Simulation summary

Calculations on K2HgI4 (Fd-3m, cubic) with r2SCAN+rVV10 yield a unit-cell volume (56 atoms) of 2500 Å³ and a volume per atom of 44.65 Å³.